DFT results

When Si(001) contacted by Mo is calculated with r2SCAN meta-GGA, the interface energy is 0.949 J/m².
We ran r2SCAN meta-GGA on Si(110) contacted by TiRe and found that its interface energy is 0.44 J/m².